First-principles data

## MgHg₂Te₃ (Cc, #9)
r2SCAN+rVV10 results
cell volume per atom: 34.3 A^3/atom